Calculations on Bi₂NiZrO₆ (P2₁/c) with r2SCAN+U shifted to the HSE06 gap yield an optical absorption edge at 1 μm⁻¹ (direct transitions only) of 3.90 eV, a calculated blueshift of the absorption onset from the bandgap of 0.05 eV, an optical absorption edge at 10 μm⁻¹ (direct transitions only) of 4.29 eV, a 589 nm absorption coefficient due to k-conserving transitions of 0.00 per μm and a maximum theoretical PV efficiency for a 0.5-micrometer-thick absorber (direct absorption only) of 0.1 %.
With r2SCAN+rVV10 shifted to the HSE06 gap, we obtain for CsKZn2Cl6 (C2/c) an optical absorption edge at 1 μm⁻¹ (direct transitions only) of 5.87 eV, a calculated blueshift of the absorption onset from the bandgap of 0.07 eV, an optical absorption edge at 10 μm⁻¹ (direct transitions only) of 6.47 eV, a 589 nm absorption coefficient due to k-conserving transitions of 0.00 per μm and a maximum theoretical PV efficiency for a 0.5-micrometer-thick absorber (direct absorption only) of 0.0 %.
Calculations on CaSn(OH)2Br2 (P3m1) with r2SCAN shifted to the HSE06 gap yield an optical absorption edge at 1 μm⁻¹ (direct transitions only) of 4.20 eV, a calculated blueshift of the absorption onset from the bandgap of 0.98 eV, an optical absorption edge at 10 μm⁻¹ (direct transitions only) of 4.21 eV, a 589 nm absorption coefficient due to k-conserving transitions of 0.00 per μm and a maximum theoretical PV efficiency for a 0.5-micrometer-thick absorber (direct absorption only) of 0.0 %.
With r2SCAN shifted to the HSE06 gap, we obtain for YAlO₃ (yttrium monoaluminate) (R-3c) an optical absorption edge at 1 μm⁻¹ (direct transitions only) of 7.20 eV, a calculated blueshift of the absorption onset from the bandgap of 0.45 eV, an optical absorption edge at 10 μm⁻¹ (direct transitions only) of 7.28 eV, a 589 nm absorption coefficient due to k-conserving transitions of 0.00 per μm and a maximum theoretical PV efficiency for a 0.5-micrometer-thick absorber (direct absorption only) of 0.0 %.
Calculations on Ca₃Zr₂O₇ (Cmcm) with r2SCAN shifted to the HSE06 gap yield an optical absorption edge at 1 μm⁻¹ (direct transitions only) of 5.47 eV, a calculated blueshift of the absorption onset from the bandgap of 0.43 eV, an optical absorption edge at 10 μm⁻¹ (direct transitions only) of 6.12 eV, a 589 nm absorption coefficient due to k-conserving transitions of 0.00 per μm and a maximum theoretical PV efficiency for a 0.5-micrometer-thick absorber (direct absorption only) of 0.0 %.
Calculations on C₁₄H₁₄Cl₂N₂O₄Zn (C2/c) with r2SCAN+rVV10 shifted to the HSE06 gap yield an optical absorption edge at 1 μm⁻¹ (direct transitions only) of 4.63 eV, a calculated blueshift of the absorption onset from the bandgap of 0.56 eV, an optical absorption edge at 10 μm⁻¹ (direct transitions only) of 4.63 eV, a 589 nm absorption coefficient due to k-conserving transitions of 0.00 per μm and a maximum theoretical PV efficiency for a 0.5-micrometer-thick absorber (direct absorption only) of 0.0 %.
Calculations on Mg₆NiCoO₈ (P4/mmm) with r2SCAN+U shifted to the HSE06 gap yield an optical absorption edge at 1 μm⁻¹ (direct transitions only) of 4.88 eV, a calculated blueshift of the absorption onset from the bandgap of 0.38 eV, an optical absorption edge at 10 μm⁻¹ (direct transitions only) of 5.25 eV, a 589 nm absorption coefficient due to k-conserving transitions of 0.00 per μm and a maximum theoretical PV efficiency for a 0.5-micrometer-thick absorber (direct absorption only) of 0.0 %.
Calculations on RbBiBr₄ (C2/c) with r2SCAN+rVV10 shifted to the HSE06 gap yield an optical absorption edge at 1 μm⁻¹ (direct transitions only) of 4.10 eV, a calculated blueshift of the absorption onset from the bandgap of 0.03 eV, an optical absorption edge at 10 μm⁻¹ (direct transitions only) of 4.22 eV, a 589 nm absorption coefficient due to k-conserving transitions of 0.00 per μm and a maximum theoretical PV efficiency for a 0.5-micrometer-thick absorber (direct absorption only) of 0.0 %.
With r2SCAN+rVV10 shifted to the HSE06 gap, we obtain for CaAgZnCl₅ (C2/c) an optical absorption edge at 1 μm⁻¹ (direct transitions only) of 5.27 eV, a calculated blueshift of the absorption onset from the bandgap of 0.44 eV, an optical absorption edge at 10 μm⁻¹ (direct transitions only) of 6.10 eV, a 589 nm absorption coefficient due to k-conserving transitions of 0.00 per μm and a maximum theoretical PV efficiency for a 0.5-micrometer-thick absorber (direct absorption only) of 0.0 %.
With r2SCAN+U shifted to the HSE06 gap, we obtain for TlCoInF₆ (C2/m) an optical absorption edge at 1 μm⁻¹ (direct transitions only) of 4.17 eV, a calculated blueshift of the absorption onset from the bandgap of 0.30 eV, an optical absorption edge at 10 μm⁻¹ (direct transitions only) of 6.30 eV, a 589 nm absorption coefficient due to k-conserving transitions of 0.00 per μm and a maximum theoretical PV efficiency for a 0.5-micrometer-thick absorber (direct absorption only) of 0.0 %.
Calculations on Pb₂InTaO₆ (lead indium tantalate) (C2/m) with r2SCAN shifted to the HSE06 gap yield an optical absorption edge at 1 μm⁻¹ (direct transitions only) of 3.51 eV, a calculated blueshift of the absorption onset from the bandgap of 0.18 eV, an optical absorption edge at 10 μm⁻¹ (direct transitions only) of 4.41 eV, a 589 nm absorption coefficient due to k-conserving transitions of 0.00 per μm and a maximum theoretical PV efficiency for a 0.5-micrometer-thick absorber (direct absorption only) of 1.1 %.
With r2SCAN+rVV10 shifted to the HSE06 gap, we obtain for C₁₈H₃₀Cl₂O₂P₂PtS₂ (P-1) an optical absorption edge at 1 μm⁻¹ (direct transitions only) of 3.90 eV, a calculated blueshift of the absorption onset from the bandgap of 0.08 eV, an optical absorption edge at 10 μm⁻¹ (direct transitions only) of 3.91 eV, a 589 nm absorption coefficient due to k-conserving transitions of 0.00 per μm and a maximum theoretical PV efficiency for a 0.5-micrometer-thick absorber (direct absorption only) of 0.1 %.
Calculations on Ca2(HF)2(AsF6)(HF2)2F (P4322) with r2SCAN shifted to the HSE06 gap yield an optical absorption edge at 1 μm⁻¹ (direct transitions only) of 8.31 eV, a calculated blueshift of the absorption onset from the bandgap of 0.31 eV, an optical absorption edge at 10 μm⁻¹ (direct transitions only) of 8.92 eV, a 589 nm absorption coefficient due to k-conserving transitions of 0.00 per μm and a maximum theoretical PV efficiency for a 0.5-micrometer-thick absorber (direct absorption only) of 0.0 %.
Calculations on Rb₃CaSn₂Cl₉ (P-3m1) with r2SCAN+rVV10 shifted to the HSE06 gap yield an optical absorption edge at 1 μm⁻¹ (direct transitions only) of 3.16 eV, a calculated blueshift of the absorption onset from the bandgap of 0.08 eV, an optical absorption edge at 10 μm⁻¹ (direct transitions only) of 3.44 eV, a 589 nm absorption coefficient due to k-conserving transitions of 0.00 per μm and a maximum theoretical PV efficiency for a 0.5-micrometer-thick absorber (direct absorption only) of 3.1 %.
Calculations on C₄H₁₆CoN₁₁O₃ (C2/c) with r2SCAN+rVV10 shifted to the HSE06 gap yield an optical absorption edge at 1 μm⁻¹ (direct transitions only) of 3.83 eV, a calculated blueshift of the absorption onset from the bandgap of 0.07 eV, an optical absorption edge at 10 μm⁻¹ (direct transitions only) of 4.24 eV, a 589 nm absorption coefficient due to k-conserving transitions of 0.00 per μm and a maximum theoretical PV efficiency for a 0.5-micrometer-thick absorber (direct absorption only) of 0.2 %.
With r2SCAN+rVV10 shifted to the HSE06 gap, we obtain for Cs₃Sr₂Br₅Cl₂ (I4/mmm) an optical absorption edge at 1 μm⁻¹ (direct transitions only) of 5.78 eV, a calculated blueshift of the absorption onset from the bandgap of 0.24 eV, an optical absorption edge at 10 μm⁻¹ (direct transitions only) of 6.73 eV, a 589 nm absorption coefficient due to k-conserving transitions of 0.00 per μm and a maximum theoretical PV efficiency for a 0.5-micrometer-thick absorber (direct absorption only) of 0.0 %.